Simulation summary

[r²SCAN] SrAl2Si2 (space group P-3m1), (10-12) surface plane: WF = 2.9 eV
[LDA] ZrFeSb (space group P6_3mc), (11-20) surface plane, d_slab = 10.8 Å (remark: doubtful): WF = 4.3 eV
[GGA-PBEsol] diarsenic tritelluride (As2Te3), neutral point defect V(As) in a sheet, 35-atom host supercell (remark: doubtful): WF = 5.0 eV
[r²SCAN] CaNi5 (space group P6/mmm), (11-21) surface plane, spin-restricted: WF = 4.0 eV
[r²SCAN] Ca2Pt2Ag (space group Immm), (101) surface plane: WF = 3.1 eV
[r²SCAN] In3O4 (space group Fd-3m), (100) surface plane: WF = 3.6 eV
[r2SCAN+rVV10] BiPdTe (space group P2_13), (111) surface plane, terminated by half a plane of Bi, with 3 Te beneath: WF = 4.6 eV
[r2SCAN+rVV10] La2InBi5 (space group Cmmm), (110) surface, ending in La over Bi: WF = 3.3 eV
[HSE06] RuCuO4, (010)-oriented film, ~9 Å thick ({100} of the parent tetragonal lattice), outermost O replaced by Se: WF = 5.9 eV
[r²SCAN] Pt2MnAl (space group I4/mmm), (112) surface plane: WF = 4.8 eV
[r2SCAN+SOC] CaAgGa4 (space group C2/m), (110) surface, 15.3 Å film: WF = 3.9 eV
[r²SCAN] CrRh2Te4 (space group C2/m), (100) surface plane, terminated by 2 Te, with 2 Rh beneath: WF = 5.1 eV
[r²SCAN] V4Si2C (space group Pbam), (010) surface plane, Si-terminated, with V beneath: WF = 4.4 eV
[r2SCAN+SOC] ordered Mg0.2Zn0.8Pt (space group P4/mmm), (110) surface plane, d_slab = 8.1 Å: WF = 4.6 eV
[r²SCAN] TiW3 (space group Immm), (015) surface: WF = 4.1 eV
[r²SCAN] ZrPdSb (space group Pnma), (112) surface: WF = 4.4 eV
[r²SCAN] Mo4Fe4GeSi3 (space group Pmn2_1), (210) surface plane: WF = 4.0 eV
[r²SCAN] La2Rh2Pd (space group P4/mbm), (101) surface plane, d_slab = 6.9 Å: WF = 2.7 eV
[r²SCAN] VAu4 (space group I4/m), (121) surface plane: WF = 4.8 eV
[r²SCAN] vanadium aluminium carbide (V2AlC) (space group R3m), (01-12) surface plane, Al-terminated, with V beneath: WF = 4.3 eV
[GGA-PBEsol] HfTa2C2 (space group Immm), (001) surface: WF = 2.8 eV
[r²SCAN] Pr5Ni6In11 (space group Cmmm), (010) surface plane, terminated by 2 Ni, with 2 In beneath: WF = 3.7 eV
[r2SCAN+rVV10] Cu2GeTe3 (space group Imm2), (100) surface: WF = 5.0 eV
[r²SCAN] PrRh2P2 (space group P4/nmm), (101) surface plane, P-terminated, with Rh beneath: WF = 4.4 eV
[r2SCAN+rVV10] CaMnSb2 (space group P4/nmm), (001) surface plane, terminated by 2 Sb, with Ca beneath: WF = 5.2 eV
[HSE06] NbV5W4 (space group P4/mmm), (110) surface, 8.6 Å film: WF = 4.9 eV
[r²SCAN] Ni3CuZn4 (space group P4/mmm), (103) surface plane, spin-restricted: WF = 4.6 eV
[r²SCAN] Nb3V2N6 (space group P6_3/mcm), (11-22) surface plane: WF = 4.2 eV
[GGA-PBEsol] Nb3N (space group Pnma), (100) surface plane, d_slab = 11.0 Å: WF = 3.7 eV
[r²SCAN] Sc3C (space group R-3m), (10-11) surface plane, Sc-terminated, with C beneath: WF = 2.8 eV
[r²SCAN] Ba8Au2P (space group C2/m), (100) surface plane, d_slab = 13.2 Å: WF = 2.4 eV
[LDA] BaAl2Ge2 (space group I4/mmm), (100) surface, 6.4 Å film: WF = 4.2 eV